First-principles data

formula & symmetry & method & remark & result \\
\hline
CrWN$_{2}$ & P$\bar{3}$m1, trigonal & GGA-PBE & doubtful & conventional cell volume (4 atoms) 36.86 Å³; volume per atom 9.215 Å³ \\
Ba$_{2}$AlNbO$_{6}$ (barium aluminum niobate) & P4/mmm, tetragonal & MACE-MPA-0 (machine-learned potential) & - & conventional cell volume (10 atoms) 134.2 Å³; volume per atom 13.42 Å³ \\
LiErS2 & R-3m & r²SCAN & - & conventional cell volume (hexagonal axes, Z = 3) 238.8 Å³ \\
FeCoPtNi & Pmmm, orthorhombic & EAM (force field) & - & conventional cell volume (4 atoms) 46.91 Å³ \\